Within r2SCAN linear response, LiNiFeO3 (space group Imm2) is found to have a θCW (linear response) of -303 K.